Calculated properties

Ir4ScCaB4 (F222, orthorhombic) by DFT-r2SCAN → net magnetic moment 0.00 μB per formula unit
double perovskite EuBa2SbO6 by DFT-r2SCAN → total magnetic moment 6.0 μB/formula unit
SiC (silicon carbide) (P63, hexagonal) by HSEsol → net magnetisation per formula unit 0.00 μ_B
SiTe (silicon monotelluride) (Cmc21, orthorhombic) by r2SCAN+rVV10 → net magnetisation per formula unit 0.00 μ_B